r2SCAN+DMFT at 600 K with a fixed double counting, paramagnetic gives Ge3LaNi (space group Cmmm) (double counting: fixed, bands: r2scan, kelvin: 600) a band gap of the paramagnetic state from DMFT of 0.0 eV, a m*/m_band (DMFT) of 1.08, a γ_DMFT per f.u. of 3.8 mJ/(mol K²), a max. long-lived local moment mz (DMFT, PM phase) of 0.04 μ_B and a largest equal-time local moment ⟨m_z²⟩^(1/2) from dynamical mean-field theory (DMFT) of 0.97 μ_B.